At the r2SCAN meta-GGA level, SrScCmO<sub>4</sub> in Cmc2<sub>1</sub> shows an energy above hull of 48 meV/atom, a cohesive energy of 6.45 eV/atom, a density of 7.32 g/cm³, a net moment of 0.00 μB per formula unit and a formation energy with spin-orbit coupling of -3.442 eV/atom.